DFT results

| crystal | space group | case | method | remark | average electron effective mass [m_0] |
|---|---|---|---|---|---|
| V7P6O24 | P-1 | - | r2SCAN+U | - | 34.00 |
| Ag2BaS2 | I41/amd | - | r2SCAN+rVV10 | - | 0.56 |
| In2S2Se | Immm | - | optB88-vdW | doubtful: the gap is so narrow that the bands may be inverted | 0.07 |
| Ba2ZnO2Cl2 | C2/m | - | SCAN+rVV10 | - | 0.46 |
| BaSr5O6 | P-62m | - | DFT-PBEsol | - | 0.69 |
| C4H16Cd2O15S | C2/c | - | r2SCAN+rVV10 | - | 0.86 |
| Co4Nb2Ta2SiGe3 | I-42m | - | DFT (r2SCAN) | doubtful | 0.62 |
| gamma-magnesium hydride | Pbcn | [010] axis strained uniaxially by -0.8% | vdW-DF-cx | - | 0.51 |
| WTmSr2O6 | C2/m | - | r2SCAN+U | - | 1.00 |
| Hf2ZrS5Se | P3m1 | - | r2SCAN+D3(BJ) | - | 0.71 |
| ZnLiNaS2 | P3m1 | +1.5% biaxial strain parallel to (0001) | rSCAN | - | 0.23 |
| Pb2OBrF | Cmme | - | DFT (r2SCAN) | - | 0.36 |
| CrI2Br | C2/m | - | r2SCAN+U+rVV10 | - | 1.90 |
| strontium trisulfide | Aea2 | +2.4% biaxial strain parallel to (001) | GLLB-SC | - | 0.87 |
| GaKSi | P63/mmc | - | DFT-PBEsol | doubtful: the gap is so narrow that the bands may be inverted | 0.30 |
| Tl2HfSe3 | P21/m | sheet, 2 layers | r2SCAN+rVV10 | - | 0.52 |